First-principles data

Within the study of adsorption in BEEF-vdW (on RPBE's structures), the hexagonal ZnAgZr (10-12) surface (P63/mmc) is found to have a σ_BEEF-vdW(ΔE_ads(H)) of 0.06 eV, a BEEF-vdW ensemble spread in ΔE_ads(CO) of 0.23 eV and a σ_BEEF-vdW(ΔE_ads(H) − ΔE_ads(CO)) of 0.21 eV.